{"compound": "AuCrS4", "space_group": "P2/m, no. 10", "system": "at a temperature of 300 K", "method": "r²SCAN", "cubic anharmonic force as a percentage of the harmonic force at classical thermal displacements": 16, "percentage contribution of four-phonon processes to the scattering of heat-carrying phonons": 5, "coherences' conductivity κ_C as a percentage of total lattice thermal conductivity": 0.00}
{"compound": "pyrite-type RuS2", "space_group": "Pa-3, no. 205", "system": "at a temperature of 600 K", "method": "r²SCAN", "cubic anharmonic force as a percentage of the harmonic force at classical thermal displacements": 13, "percentage contribution of four-phonon processes to the scattering of heat-carrying phonons": 5, "coherences' conductivity κ_C as a percentage of total lattice thermal conductivity": 2}
{"compound": "CsTlY2S4", "space_group": "P-6m2", "system": "at 300 K", "method": "r²SCAN+rVV10", "cubic anharmonic force as a percentage of the harmonic force at classical thermal displacements": 19, "percentage contribution of four-phonon processes to the scattering of heat-carrying phonons": 15, "coherences' conductivity κ_C as a percentage of total lattice thermal conductivity": 3}
{"compound": "CoCrWO6", "space_group": "P42nm", "system": "at 300 K", "method": "r²SCAN+U", "cubic anharmonic force as a percentage of the harmonic force at classical thermal displacements": 14, "percentage contribution of four-phonon processes to the scattering of heat-carrying phonons": 3, "coherences' conductivity κ_C as a percentage of total lattice thermal conductivity": 1}
{"compound": "SrRuOsO6", "space_group": "P312, no. 149", "system": "at a temperature of 300 K", "method": "r²SCAN", "cubic anharmonic force as a percentage of the harmonic force at classical thermal displacements": 17, "percentage contribution of four-phonon processes to the scattering of heat-carrying phonons": 5, "coherences' conductivity κ_C as a percentage of total lattice thermal conductivity": 3}
{"compound": "InSbS", "space_group": "Cm, no. 8", "system": "at a temperature of 600 K", "method": "r²SCAN+rVV10", "cubic anharmonic force as a percentage of the harmonic force at classical thermal displacements": 26, "percentage contribution of four-phonon processes to the scattering of heat-carrying phonons": 19, "coherences' conductivity κ_C as a percentage of total lattice thermal conductivity": 4}
{"compound": "Sr3BiRhO6", "space_group": "R-3c, no. 167", "system": "at a temperature of 600 K", "method": "r²SCAN", "cubic anharmonic force as a percentage of the harmonic force at classical thermal displacements": 22, "percentage contribution of four-phonon processes to the scattering of heat-carrying phonons": 9, "coherences' conductivity κ_C as a percentage of total lattice thermal conductivity": 28}
{"compound": "SrGeWO6", "space_group": "P312, no. 149", "system": "at a temperature of 600 K", "method": "r²SCAN", "cubic anharmonic force as a percentage of the harmonic force at classical thermal displacements": 20, "percentage contribution of four-phonon processes to the scattering of heat-carrying phonons": 12, "coherences' conductivity κ_C as a percentage of total lattice thermal conductivity": 22}